{"formula": "Ni2SrSi", "sg": "R-3m", "xc": "r²SCAN", "G [GPa]": 38.4, "tensile modulus [GPa]": 100, "ν": 0.31, "theoretical density [g/cc]": 5.29, "B [GPa]": 83.0, "AU": 2.4}
{"formula": "MgSb2F12", "sg": "C2", "xc": "r²SCAN+rVV10", "G [GPa]": 18.8, "tensile modulus [GPa]": 46.0, "ν": 0.23, "theoretical density [g/cc]": 4.36, "B [GPa]": 27.9, "AU": 0.56}
{"formula": "CuBF5", "sg": "P4/n", "xc": "r²SCAN", "G [GPa]": 15.8, "tensile modulus [GPa]": 42.9, "ν": 0.36, "theoretical density [g/cc]": 3.73, "B [GPa]": 46.2, "AU": 40}
{"formula": "Sn4PtPdBa2", "sg": "Amm2", "xc": "r²SCAN", "G [GPa]": 19.8, "tensile modulus [GPa]": 53.1, "ν": 0.34, "theoretical density [g/cc]": 7.88, "B [GPa]": 53.4, "AU": 2.1}